DFT results

CdGe2Br6 (P-3m1) / vdW-DF / volume of the unit cell (Z = 1) 285.1 Å³
ordered In1.5Al0.5S3 (R3) / r2SCAN meta-GGA / volume of the unit cell (hexagonal axes, 30 atoms) 627.6 Å³
Ti-Nb-Rh compound TiNb2Rh3 (P4/mmm) / DFT (PBEsol) / volume of the unit cell (6 atoms) 90.16 Å³
Hg5S2SeTe2 (C2/m) / HISS / volume of the unit cell (20 atoms) 495.4 Å³
Sc-Ir-Ni-Pt compound Sc2IrNi2Pt (C2/m) / r2SCAN meta-GGA / volume of the unit cell 181.4 Å³ / number of formula units Z 2
iridium rhodium germanide (IrRhGe4) (P4/mmm) / SCAN / volume of the unit cell 100.3 Å³ / number of atoms in the cell 6
PbSe (Cmcm) / r²SCAN+rVV10 / volume of the unit cell 227.4 Å³ / number of atoms in the cell 8
Ir / DFT (PBEsol) / volume of the unit cell (4 atoms) 56.33 Å³
hafnium zirconium tungsten carbide (Hf2ZrW2C5) (R-3m) / r2SCAN meta-GGA / volume of the unit cell (hexagonal axes) 345.3 Å³ / number of atoms in the cell 30 / volume per atom 11.51 Å³
Ta-In compound Ta2In3 (P4/m) / r2SCAN meta-GGA / volume of the unit cell (Z = 2) 199.0 Å³ / volume per atom 19.90 Å³
TaNbN2 (Imm2) / SevenNet-l3i5 (machine-learned potential) / volume of the unit cell 88.28 Å³ / number of atoms in the cell 8
ordered In0.4Ga0.6P (I-4m2) / HSE06 hybrid DFT / volume of the unit cell (20 atoms) 448.6 Å³